Calculated properties

compound  symmetry  theory  result
LaPt2As2  P4/nmm  r2SCAN  unscreened plasma energy of free electrons 3.90 eV; least unscreened plasma energy over polarisations 2.67 eV; lowest plasmon 13.38 eV; sunlight absorbed by an opaque piece 47 %; daylight through a 10 nm film 30 %; width of hyperbolic range 0.00 eV
Ti₃Ru₂Sn₃  P6̄2m  r2SCAN  unscreened plasma energy of free electrons 2.81 eV; least unscreened plasma energy over polarisations 2.48 eV; lowest plasmon 16.89 eV; sunlight absorbed by an opaque piece 40 %; daylight through a 10 nm film 15 %; width of hyperbolic range 0.00 eV
Sc4Pt2AgAu  R-3m  r2SCAN  unscreened plasma energy of free electrons 4.80 eV; least unscreened plasma energy over polarisations 4.55 eV; lowest plasmon 11.84 eV; plasmonic quality −ε1/ε2 at 633 nm 0.75; sunlight absorbed by an opaque piece 39 %; daylight through a 10 nm film 61 %
NdRhGe2  Cmcm  r2SCAN  unscreened plasma energy of free electrons 4.96 eV; least unscreened plasma energy over polarisations 2.94 eV; lowest plasmon 15.78 eV; plasmonic quality −ε1/ε2 at 633 nm 0.09; sunlight absorbed by an opaque piece 45 %; daylight through a 10 nm film 35 %
LaIn₂Bi  P4/mmm  r²SCAN+rVV10  unscreened plasma energy of free electrons 6.25 eV; least unscreened plasma energy over polarisations 5.95 eV; lowest plasmon 10.89 eV; plasmonic quality −ε1/ε2 at 633 nm 0.96; sunlight absorbed by an opaque piece 28 %; daylight through a 10 nm film 27 %
YPtAsO  P4/nmm  r2SCAN  unscreened plasma energy of free electrons 4.08 eV; least unscreened plasma energy over polarisations 0.75 eV; lowest plasmon 1.86 eV; width of clear window above plasmon 0.04 eV; sunlight absorbed by an opaque piece 53 %; daylight through a 10 nm film 77 %
Ti₂Rh₅Ir  Pbam  r2SCAN  unscreened plasma energy of free electrons 5.33 eV; least unscreened plasma energy over polarisations 5.24 eV; lowest plasmon 9.76 eV; sunlight absorbed by an opaque piece 33 %; daylight through a 10 nm film 9 %; width of hyperbolic range 0.00 eV
Ti₃Nb₄Mo₂  C2/m  r2SCAN  unscreened plasma energy of free electrons 4.32 eV; least unscreened plasma energy over polarisations 3.25 eV; lowest plasmon 10.63 eV; plasmonic quality −ε1/ε2 at 633 nm 0.17; sunlight absorbed by an opaque piece 33 %; daylight through a 10 nm film 17 %
C₁₆H₈Br₄I₃S₁₂  P1̄  r²SCAN+rVV10  unscreened plasma energy of free electrons 0.74 eV; least unscreened plasma energy over polarisations 0.05 eV; lowest plasmon 0.48 eV; interband onset 1.12 eV; width of clear window above plasmon 0.64 eV; sunlight absorbed by an opaque piece 82 %
Y₂Ga₂Sn  P4/mbm  r2SCAN  unscreened plasma energy of free electrons 2.99 eV; least unscreened plasma energy over polarisations 2.80 eV; lowest plasmon 14.02 eV; sunlight absorbed by an opaque piece 41 %; daylight through a 10 nm film 18 %; width of hyperbolic range 0.00 eV
Ca₄ZrPd₅  P4/mmm  r2SCAN  unscreened plasma energy of free electrons 3.90 eV; least unscreened plasma energy over polarisations 2.42 eV; lowest plasmon 10.14 eV; plasmonic quality −ε1/ε2 at 633 nm 1.1; sunlight absorbed by an opaque piece 34 %; daylight through a 10 nm film 45 %
Sc₅Zn₂Sb  I4/mcm  r2SCAN  unscreened plasma energy of free electrons 1.81 eV; least unscreened plasma energy over polarisations 1.65 eV; lowest plasmon 14.32 eV; plasmonic quality −ε1/ε2 at 633 nm 0.35; sunlight absorbed by an opaque piece 46 %; daylight through a 10 nm film 40 %
Y₆MgZn₅  Immm  r2SCAN  unscreened plasma energy of free electrons 3.16 eV; least unscreened plasma energy over polarisations 3.02 eV; lowest plasmon 12.51 eV; sunlight absorbed by an opaque piece 48 %; daylight through a 10 nm film 27 %; width of hyperbolic range 0.00 eV
ZrNb₄  C2/m  r2SCAN  unscreened plasma energy of free electrons 6.13 eV; least unscreened plasma energy over polarisations 5.93 eV; lowest plasmon 10.28 eV; plasmonic quality −ε1/ε2 at 633 nm 0.40; sunlight absorbed by an opaque piece 30 %; daylight through a 10 nm film 26 %
ZrPS  Immm  r2SCAN  unscreened plasma energy of free electrons 1.77 eV; least unscreened plasma energy over polarisations 0.81 eV; lowest plasmon 20.35 eV; sunlight absorbed by an opaque piece 61 %; daylight through a 10 nm film 39 %; width of hyperbolic range 0.29 eV
Sr₂LaSi₆  P6/mmm  r2SCAN  unscreened plasma energy of free electrons 4.95 eV; least unscreened plasma energy over polarisations 3.09 eV; lowest plasmon 13.79 eV; plasmonic quality −ε1/ε2 at 633 nm 1.6; sunlight absorbed by an opaque piece 35 %; daylight through a 10 nm film 55 %
Y2RuRhGe2  Pmc21  r2SCAN  unscreened plasma energy of free electrons 2.35 eV; least unscreened plasma energy over polarisations 1.78 eV; lowest plasmon 16.46 eV; sunlight absorbed by an opaque piece 50 %; daylight through a 10 nm film 27 %; width of hyperbolic range 0.00 eV
SrNi₂Cu₃  Cmcm  r2SCAN  unscreened plasma energy of free electrons 3.16 eV; least unscreened plasma energy over polarisations 2.33 eV; lowest plasmon 7.91 eV; plasmonic quality −ε1/ε2 at 633 nm 0.19; sunlight absorbed by an opaque piece 41 %; daylight through a 10 nm film 28 %
Au3GaSn  C2/m  r2SCAN  unscreened plasma energy of free electrons 5.81 eV; least unscreened plasma energy over polarisations 5.44 eV; lowest plasmon 10.09 eV; plasmonic quality −ε1/ε2 at 633 nm 0.97; sunlight absorbed by an opaque piece 22 %; daylight through a 10 nm film 19 %
Pt₂ZrGe  Cmcm  r2SCAN  unscreened plasma energy of free electrons 3.90 eV; least unscreened plasma energy over polarisations 2.66 eV; lowest plasmon 16.29 eV; sunlight absorbed by an opaque piece 48 %; daylight through a 10 nm film 18 %; width of hyperbolic range 0.00 eV
Y2MgPt3Ge4  P-4m2  r2SCAN  unscreened plasma energy of free electrons 4.49 eV; least unscreened plasma energy over polarisations 3.70 eV; lowest plasmon 15.95 eV; sunlight absorbed by an opaque piece 44 %; daylight through a 10 nm film 31 %; width of hyperbolic range 0.00 eV
Sc₂NiRhAl₄  Amm2  r2SCAN  unscreened plasma energy of free electrons 3.98 eV; least unscreened plasma energy over polarisations 3.18 eV; lowest plasmon 15.81 eV; plasmonic quality −ε1/ε2 at 633 nm 0.13; sunlight absorbed by an opaque piece 42 %; daylight through a 10 nm film 28 %
HfTiCu  P4/mmm  r2SCAN  unscreened plasma energy of free electrons 3.14 eV; least unscreened plasma energy over polarisations 2.46 eV; lowest plasmon 15.09 eV; sunlight absorbed by an opaque piece 40 %; daylight through a 10 nm film 17 %; width of hyperbolic range 0.00 eV
Sr₅Pd₂Ag  I4/mcm  r2SCAN  unscreened plasma energy of free electrons 2.41 eV; least unscreened plasma energy over polarisations 2.25 eV; lowest plasmon 6.48 eV; plasmonic quality −ε1/ε2 at 633 nm 0.53; sunlight absorbed by an opaque piece 42 %; daylight through a 10 nm film 43 %